r²SCAN gives V_Ca[0] in CaPF7 (space group P-1) (Ca-rich) an E_form of 14.24 eV. r²SCAN predicts that a neutral Mg vacancy in Mg2NiIn8 (space group P4/mmm) (33-atom cell, from the pure elements) has an E_form of 0.16 eV. LAK gives V_Pt[0] (site 4 of 4) in Pt9Ti2Zr (space group P4/mmm) (24-atom cell, chemical potentials of the pure elements) (remark: doubtful: it includes the strain energy of another functional's geometry) an E_form of 1.34 eV. PET-MAD-S 1.6 (machine-learned potential) predicts that V_Ti[0] (site 3 of 4) in ordered Hf0.125Ti0.875N (space group Cmmm) (32-atom cell, chemical potentials of the pure elements) has an E_form of 2.88 eV. r²SCAN gives V_Ga[0] in Ga4CaO7 (space group C2/c) (Wyckoff site 8f, x = 0.12, y = 0.44, z = 0.74, Ga-rich chemical potential) an E_form of 9.41 eV. r2SCAN+SOC predicts that C_i[0] in Nb3Hf5CN7 (space group Pm) (32-atom cell, chemical potentials of the pure elements) (remark: doubtful: it includes the strain energy of another functional's geometry) has an E_form of 4.65 eV. HSE gives v_P[0] (next to 3 Ti and 3 V) in V3TiC2P2 (space group P3m1) (32-atom cell, chemical potentials of the pure elements) (remark: doubtful: it includes the strain energy of another functional's geometry) an E_form of 2.73 eV. GGA-PBEsol predicts that Zn_Ga[0] (site 2 of 2) in ordered Mg2.5Zn0.5Ga2 (space group P4/mmm) (40-atom cell, chemical potentials of the pure elements) has an E_form of 0.14 eV. WC gives V_Ge[0] (site 6 of 6) in Ge6STe5 (space group P1) (24-atom cell, chemical potentials of the pure elements) (remark: doubtful: it includes the strain energy of another functional's geometry) an E_form of 0.53 eV. LDA predicts that a neutral Ga vacancy (site 1 of 3) in GaAlAs2 (space group Pm) (48-atom cell, from the pure elements) (remark: doubtful: it includes the strain energy of another functional's geometry) has an E_form of 3.85 eV. r²SCAN gives N_i[0] in VTi3C2 (space group P6_3/mmc) (48-atom cell, chemical potentials of the pure elements) (remark: doubtful: the cells may differ in a second way, such as a distortion that only some of them made, so their differences needn't come from the stated change) an E_form of -4.40 eV. r²SCAN predicts that V_Zr[0] in ordered SrHf0.75Zr0.25O3 (space group P-1) (Zr-rich) has an E_form of 16.36 eV. HSE predicts that a neutral Ti vacancy (site 4 of 5) in Ti5Al11 (space group P4mm) (32-atom cell, Ti-rich) (remark: doubtful: it includes the strain energy of another functional's geometry) has an E_form of 2.03 eV. GGA-PBEsol predicts that Mg_Ga[0] in ordered Mg0.5Zn0.5GaAlO4 (space group Imm2) (28-atom cell, chemical potentials of the pure elements) has an E_form of 0.56 eV. r²SCAN gives V_Ag[0] in Ag2SiS3 (space group P2_1/c) (4e site (0.01, 0.11, 0.39), under Ag-rich conditions) an E_form of 0.44 eV. HSE gives Mg_Mo[0] in MoMgF6 (space group R-3) (32-atom cell, chemical potentials of the pure elements) (remark: doubtful: it includes the strain energy of another functional's geometry) an E_form of 0.81 eV. HSE gives Nb_Ta[0] in V2Nb3TaC3 (space group P3m1) (36-atom cell, chemical potentials of the pure elements) (remark: doubtful: it includes the strain energy of another functional's geometry) an E_form of 0.18 eV. GGA-PBEsol gives a neutral Mn vacancy in Mn6CN2 (space group P-31m) (27-atom cell, from the pure elements) an E_form of 1.52 eV. SevenNet-0 (machine-learned potential) gives Pd_Sb[0] in Cu4PdSb (space group F-43m) (24-atom cell, chemical potentials of the pure elements) an E_form of -0.18 eV. PET-OMat-S (machine-learned potential) predicts that V_Ga[0] (site 2 of 3) in AlGa5P2Sb4 (space group P1) (24-atom cell, chemical potentials of the pure elements) has an E_form of 2.46 eV. HSE gives Au_Ga[0] in GaAu3Mg4 (space group P4/mmm) (32-atom cell, chemical potentials of the pure elements) (remark: doubtful: it includes the strain energy of another functional's geometry) an E_form of -1.16 eV. GGA-PBEsol predicts that V_Ge[0] (site 7 of 8) in PdPtTi2Ge2 (space group Pm) (48-atom cell, chemical potentials of the pure elements) has an E_form of 4.16 eV. HSE predicts that V_S[0] (site 7 of 8) in MoNb2SnS8 (space group P3m1) (36-atom cell, chemical potentials of the pure elements) (remark: doubtful: it includes the strain energy of another functional's geometry) has an E_form of 2.80 eV. SevenNet-0 (machine-learned potential) gives V_Ga[0] (site 1 of 2) in ordered In0.25Ga0.5Al0.25As (space group I-4) (32-atom cell, chemical potentials of the pure elements) an E_form of 1.99 eV.